Simulation summary

With r2SCAN meta-GGA, we obtain for SrMg2Ag4 (space group I4/mmm) a density of states at the Fermi level of 0.38 per eV per atom.